[DFT-r2SCAN] CoAl(BO3)2 (space group P2_1/c), temperature: 300, grain: 20: max. principal κL (300 K, BTE, r2SCAN) = 45.23 W/(m·K), direction-averaged phonon thermal conductivity of the isotopically pure crystal at 300 K from the Boltzmann transport equation with r2SCAN = 42.43 W/(m·K), four-phonon (4ph) share of scattering among the phonons responsible for heat transport at 300 K from the Peierls–Boltzmann equation in r2SCAN = 2.0 %, phonon mean free path at 50% cumulative lattice thermal conductivity at 300 K (BTE, r2SCAN) = 70.6 nm, lattice thermal conductivity κa at 300 K from r2SCAN BTE calculations = 36.96 W/(m·K), κph(300 K) parallel to b from the Peierls–Boltzmann equation at the r²SCAN level = 45.23 W/(m·K)
[DFT-r2SCAN] ScIn3S6 (space group I4_1/amd), temperature: 300: max. principal κL (300 K, BTE, r2SCAN) = 2.27 W/(m·K), r2SCAN four-phonon scattering fraction for heat-carrying modes at 300 K = 7.45 %, phonon mean free path at 50% cumulative lattice thermal conductivity at 300 K (BTE, r2SCAN) = 71.3 nm, lattice thermal conductivity along [001] at 300 K obtained by solving the BTE with r2SCAN force constants = 2.27 W/(m·K)